La2Ag2As3 (C2/m) was studied in HSE06, where its calculated VBM–CBM gap equals 0.4 eV.

Within r2SCAN+U, GaVO3 (Pnma) is found to have a stiffness matrix element C44 of 101 GPa, a stiffness matrix element C55 of 98.8 GPa and a stiffness matrix element C66 of 64.3 GPa.

chalcopyrite AgInS2 was studied in PBEsol, where its elastic stiffness c44 equals 23.09 GPa, its ν (Hill average) equals 0.381, its longitudinal sound speed in the polycrystalline material equals 4.122 km s⁻¹, its transverse sound velocity vt of the polycrystalline aggregate equals 1.806 km s⁻¹ and its θD from the mean sound velocity equals 210.9 K. Experiment gives it a Debye temperature of 201 K (chalcopyrite).

RbSm2Ag3Se5 (Cmcm) was studied in r2SCAN+rVV10, where its occupation n_4p per Rb atom equals 6.0, its centroid of the occupied Rb 4p PDOS (E_VBM = 0) equals -10.88 eV, its occupation n_4d per Ag atom equals 9.8, its centroid of the occupied Ag 4d PDOS (E_VBM = 0) equals -3.88 eV, its occupation n_5d per Sm atom equals 1.9 and its occupation n_4p per Se atom equals 4.8.

monoclinic Cl1 Eu1 O3 V1 (P21/c, No. 14) was studied in r²SCAN, where its site-resolved magnetic moment (Eu) equals 6.43 Bohr magnetons and its site-resolved magnetic moment (V) equals 0.33 Bohr magnetons.

Within r2SCAN+rVV10, P63/mmc Pt2B(10-10) on P-1 Ca2V2O7(001) is found to have a shortest interatomic distance across the interface of 1.38 Å and an interfacial dipole of 0.01 eV.

Within HSE06, the (110) facet of tetragonal Fe4 Rh5 Zn1 (P4/mmm, No. 123) (6.3 Å film) is found to have a near-Fermi-level density of states (DOS, window half-width ≈ 0.2 eV) of 0.304 states/eV per atom, a spin polarisation in the vicinity of the Fermi level of -44.94 % and a maximum spin magnetic moment on a single atom of 3.696 Bohr magnetons.

Si (100) contacted by Mo3Si was studied in r2SCAN with HSE06 band edges, where its electron Schottky barrier equals 0.553 eV and its hole Schottky barrier equals 0.566 eV.

Within r²SCAN, tetragonal Ag12 Cu1 In3 (P4/mmm, No. 123) is found to have an abs. cross section per particle volume (small sphere in water, 400–700 nm) of 23 μm²/μm³ and an abs. cross section per particle volume (small sphere in water, 700–1350 nm) of 1.2 μm²/μm³.

Within r²SCAN, hexagonal Ba5 O13 P3 (P63/m, No. 176) is found to have a √⟨u_c²⟩ of Ba at 298 K of 0.093 Å, a r.m.s. amplitude of thermal vibration of Ba transverse to the c-axis at T = 298 K of 0.101 Å, a √⟨u_c²⟩ of P at 298 K of 0.081 Å, a r.m.s. amplitude of thermal vibration of P transverse to the c-axis at T = 298 K of 0.084 Å, a √⟨u_c²⟩ of O at 298 K of 0.165 Å and a r.m.s. amplitude of thermal vibration of O transverse to the c-axis at T = 298 K of 0.125 Å.

trigonal Na1 O8 Os2 Rb3 (P-3m1, No. 164) was studied in HSE06, where its calculated smallest valence-to-conduction band separation at the same k-point equals 2.53 eV.

Within DD-RSH-CAM, Se on S's site in Ba5Se4S (Immm) (remark: further charges may be stable) is found to have a trap level Et − Ev (2+/0) of 0.07 eV and a trap depth Ec − Et (2+/0) of 3.41 eV.

Within r²SCAN, tetragonal Mn1 Mo1 V4 (P4/mmm, No. 123) is found to have a density of 7.32 g cm⁻³.

Sb substituting for Se (site 2 of 2) in a sheet of Mo2SSe2Te (1 in 12) was studied in r²SCAN (remark: doubtful), where its workfunction equals 4.9 eV.

cubic double perovskite Sr2CrTaO6 was studied in r2SCAN+U, where its ΔHf equals -3.2 eV atom⁻¹.

monoclinic Br7 Fe1 Re1 (Pc, No. 7) was studied in r2SCAN+U+rVV10, where its μ0M equals 0.087 T.